DFT results

compound & symmetry & method & result \\
\hline
Na5CaGeSb & P-6m2 & r2SCAN & magnetic moment per formula unit 0.00 μB \\
Ga$_2$I$_3$ & #148 & r2SCAN+rVV10 & magnetic moment 0.00 μB/formula unit \\